Calculations on PrCoGe3 (space group I4mm) with r2SCAN yield a plasma frequency of 3.52 eV, a rms Fermi velocity of 5.05 ×10⁵ m/s, a resistivity times mean free path of 21.2 ×10⁻¹⁶ Ω m², a lowest plasma frequency of 3.43 eV, a highest plasma frequency of 3.56 eV and a resistivity times mean free path along best axis of 19.6 ×10⁻¹⁶ Ω m².
With TASK, we obtain for PdLiKO2 (space group C2/m) a computed smallest direct gap of 2.203 eV.
With TASK, we obtain for PbSr4Te5 (space group I4/mmm) a computed smallest direct gap of 2.341 eV.
Calculations on Li2FeBr4 (space group Cmmm) with r²SCAN+U yield a net moment of 0.0 μB/atom.
With r2SCAN, we obtain for GaIr2Mn4Si (space group P-4m2) a states at Fermi level with spin-orbit coupling of 0.22 per eV per atom.
Calculations on CuNi2Ge4 (space group R-3m) with r2SCAN yield a volume of 15 Å³/atom.
Calculations on Al2GaMg8 (space group Immm) with r2SCAN yield a bulk modulus of 47 GPa.
Calculations on chalcopyrite InCuSe2 (space group I-42d) with r2SCAN yield a thermal pressure at 300 K (a) of 1.6 MPa/K, a thermal pressure at 300 K (b) of 1.6 MPa/K and a thermal pressure at 300 K (c) of 1.6 MPa/K.
With vdW-DF3-opt2, we obtain for CaSiN2 (space group Pbca) a computed band gap of 3.5 eV. Experimentally, it has an optical gap of 4.16 eV (orthorhombic, approximate value, diffuse reflection spectrum).
With PBEsol, we obtain for GaAlSrGe2 (space group I-4m2) a lowest optical phonon at the zone centre (negative if imaginary) of 73.33 cm⁻¹.
With r2SCAN, we obtain for BiInNi2Hf2 (space group I-42d) a vibrational free energy (50 K) of 28 meV/atom, a vibrational free energy (100 K) of 23 meV/atom, a vibrational free energy (200 K) of 3 meV/atom, a vibrational free energy (298 K) of -29 meV/atom, a vibrational free energy (600 K) of -169 meV/atom and a vibrational free energy (1000 K) of -415 meV/atom.
Calculations on HgCaSrP2 (space group Cmc21) with r2SCAN yield a lattice constant a of 4.261 Å, a lattice constant b of 16.84 Å and a lattice constant c of 6.930 Å.
Calculations on rhombohedral KNbO3 (space group R3m) with r2SCAN (remark: no self-trapped carrier was found) yield an electron self-trapping energy of 0.00 eV.
With r²SCAN+rVV10 with HSE06 band edges, we obtain for I4/mmm K2HgO2(110)/P63mc CdS(10-10) a valence offset (film less substrate) of -0.284 eV and a conduction offset (film less substrate) of 0.812 eV.
Calculations on a Fm-3m PtIn2(110)/Pm-3m LaAlO3(110) junction with r²SCAN+rVV10 (remark: this method failed a lab check: work of separation) yield a work of separation of 0.92 J/m².
Calculations on Cs3Dy3PaS8 (space group R-3m) with r²SCAN+rVV10 yield a mean electron mass of 0.61 m_e.